KNaReH9 (space group Pnma) by r2SCAN meta-GGA -> Pugh's ductility index (B/G) 1.72, speed of sound (longitudinal) 3.47 km/s, shear-wave speed cs 1.98 km/s, average acoustic velocity 2.20 km/s, Debye temp. 302 K, amorphous limit of the lattice thermal conductivity 0.87 W/(m K)
C₆H₁₀Br₂HgN₂S₄ (space group P1̄, triclinic) by r²SCAN+rVV10 -> energy above the convex hull 176 meV atom⁻¹, energy of cohesion 3.97 eV per atom, mass density 2.90 g/cm^3, SOC-corrected formation energy -0.158 eV per atom
tungsten tantalum telluride WTa₃Te₈ (space group P6̄m2, hexagonal), pressure: 8 GPa by r²SCAN+rVV10 -> electronic density of states near the Fermi level (within about 0.4 eV) 0.548 states/eV per atom
AgCoPO₄ (space group I4̄, tetragonal) by r²SCAN+U -> Pugh's ductility index (B/G) 5.38, speed of sound (longitudinal) 4.76 km/s, shear-wave speed cs 1.84 km/s, average acoustic velocity 2.08 km/s, Debye temp. 255 K, amorphous limit of the lattice thermal conductivity 0.79 W/(m K)
lanthanum yttrium scandium oxide La₂YScO₆ (space group P2₁/c, monoclinic) by r2SCAN meta-GGA (remark: without LO-TO splitting) -> highest Γ-point phonon frequency 634 cm-1
lanthanum thorium tungsten oxide La₃ThW₆O₂₄ (space group P1, triclinic) by HSEsol -> computed band gap including spin-orbit coupling 2.18 eV, mass density 7.15 g/cm^3, E_compound − E_competing phases 45 meV atom⁻¹
strontium magnesium platinum oxide Sr₂MgPtO₆ (space group Fm3̄m, cubic) by r2SCAN meta-GGA -> principal component of the electric field gradient at the strontium site 0.05 ×10²¹ V/m², η of the EFG at Sr 0.00, unsigned quadrupole coupling constant (QCC) of Sr 0.366 MHz, highest Sr NQR frequency 0.061 MHz, principal component of the electric field gradient at the magnesium site -0.02 ×10²¹ V/m², principal component of the electric field gradient at the oxygen site 9.87 ×10²¹ V/m²
L12 HfPt₃ by r2SCAN meta-GGA -> computed band gap including spin-orbit coupling 0.00 eV
InSbS₂ (space group R3m, rhombohedral) by r²SCAN+rVV10 -> average volume per atom 25.6 Å^3/atom
iron gallium silicide Fe₅Ga₃Si₂ (space group Cmcm, orthorhombic) by r2SCAN meta-GGA -> average volume per atom 13.2 Å^3/atom
BiSb₇S₁₂ (space group Pm, monoclinic) by MS1 (remark: doubtful: it includes the strain energy of another functional's geometry) -> ΔE_mix vs. Pnma Sb₂S₃ and Pnma Bi₂S₃ 2.208 meV atom⁻¹
intermetallic Y₅Rh₂Au (space group Fmmm, orthorhombic), neutral rhodium monovacancy, 32 atoms per supercell, pure elements as reference by optB88-vdW (remark: doubtful: it includes the strain energy of another functional's geometry) -> ΔEf 2.68 eV
ScMg3Rh3 (space group Cmmm) by r2SCAN meta-GGA -> R at λ = 450 nm 49 %, R at λ = 550 nm 52 %, R at λ = 633 nm 52 %, R at λ = 650 nm 52 %
diamond cubic Si (space group Fd-3m), Zn on Si's site next to interstitial Cu by r2SCAN meta-GGA -> E(1+/0) - E_VBM -0.04 eV, acceptor ionization energy (0/1-) 0.22 eV
NbOClBr₂ (space group C2, monoclinic), -1.6% uniaxial deformation along [100] by r²SCAN+D3(BJ) -> lowest optical phonon frequency at Γ (imaginary shown as negative) 40.32 cm-1
RaPuBr6 (space group R-3) by r²SCAN+rVV10 -> hole effective mass mh* in the (001) plane 15 mₑ, hole effective mass along the c axis 2.5 mₑ
Mg2In2Bi3 (space group P-1) by r²SCAN+rVV10 -> mean Bader basin volume V_Bader of Mg 8.2 Å³, mean Bader basin volume V_Bader of In 29.0 Å³, mean Bader basin volume V_Bader of Bi 43.1 Å³
CuAl₃P₂Se₂ (space group P4̄m2, tetragonal) by GGA-PBEsol -> average volume per atom 20.9 Å^3/atom
potassium iron oxide K₃FeO₂ (space group P4₁2₁2, tetragonal) by r2SCAN meta-GGA -> mean Bader basin volume V_Bader of K 21.6 Å³, mean Bader basin volume V_Bader of Fe 29.6 Å³, mean Bader basin volume V_Bader of O 19.2 Å³
intermetallic SmCu₄Ag (space group F4̄3m, cubic), (110) slab, terminated by a half-occupied layer of Cu, with SmCu₂Ag beneath by r2SCAN meta-GGA -> vertical relaxation of surface copper (negative towards the centre of the slab) -0.21 Å
barium technetium oxide Ba₇Tc₈O₂₄ (space group Pm3̄m, cubic), (100) slab by r2SCAN meta-GGA -> γ_surf 1.12 J/m^2
Ti2NiCu (space group P4/mmm) by r2SCAN meta-GGA -> total magnetic moment per atom 0.00 μB/atom
BaTl₂Se₂O₈ (space group R3̄m, rhombohedral) by HSE06 hybrid DFT -> average volume per atom 17.8 Å^3/atom
rhombohedral Ca₃SiO₅ (space group R3m, rhombohedral) by r2SCAN meta-GGA -> average linear thermal expansion coefficient at 300 K 8.9 ppm/°C, average linear CTE (300–1000 K) 10.3 ppm/°C, fully quasi-harmonic thermal expansion coefficient at 300 K 9.3 ppm/°C, thermodynamic Gruneisen parameter (300 K) 1.23, thermal pressure coefficient at 300 K 2.8 MPa/K, relative volume increase due to zero-point motion 0.80 % of volume
intermetallic TbMgCo₄ (space group F4̄3m, cubic), (110) slab, terminated by a half-occupied layer of Co, with TbMgCo₂ beneath by r2SCAN meta-GGA -> vertical relaxation of surface cobalt (negative towards the centre of the slab) -0.25 Å
barium yttrium aluminum selenide Ba₂YAlSe₅ (space group P1̄, triclinic), aluminum monovacancy by r²SCAN+rVV10 with HSE06 band edges (remark: further charges may be stable) -> zero-phonon line energy E_ZPL for capture of a hole by the defect with charge -2 1.50 eV, Franck–Condon shift for hole capture at charge -2 1.05 eV, mean phonon energy ħω for hole capture at q = -2 5 meV, lower-bound estimate of the Huang–Rhys parameter S for hole trapping in charge state -2 191.6, classical activation energy for non-radiative capture of a hole by the defect with charge -2 0.05 eV
bismuth scandium sulfide BiSc₃S₆ (space group P2₁/m, monoclinic) by r²SCAN+rVV10 -> formation energy -1.74 eV per atom
barium scandium lithium oxide Ba₂ScLiO₄ (space group P4/mmm, tetragonal) by DFT-LDA (remark: without LO-TO splitting) -> highest Γ-point phonon frequency 838 cm-1
barium hafnium zirconium arsenide Ba₃HfZr₂As₆ (space group C2/m, monoclinic), in the Ba₃HfZr₂P₆ lattice by SevenNet-0 (machine-learned potential) -> bulk modulus B0 66 GPa
Bi₂OS₂(001) (P4/nmm)/BaTe₂(101) (I4/mcm) heterointerface by r²SCAN+rVV10 with HSE06 band edges -> valence band offset Ev(Bi₂OS₂) − Ev(BaTe₂) -0.701 eV, conduction band offset Ec(Bi₂OS₂) − Ec(BaTe₂) -0.841 eV
C₂H₈INS (space group P2₁/c, monoclinic) by r²SCAN+rVV10 -> principal component of the electric field gradient at the nitrogen site 1.40 ×10²¹ V/m², η of the EFG at N 0.28, unsigned quadrupole coupling constant (QCC) of N 0.694 MHz, highest N NQR frequency 0.569 MHz, principal component of the electric field gradient at the sulfur site -23.4 ×10²¹ V/m², η of the EFG at S 0.67
C₉H₅N₃ (space group P2₁/c, monoclinic), hydrogen monovacancy, position 4e, fractional coordinates 0.16, 0.6, 0.57, with the crystal's decomposition phases as atomic reservoirs by r²SCAN+rVV10 with HSE06 band edges -> defect formation energy E^f for a mid-gap Fermi level 1.66 eV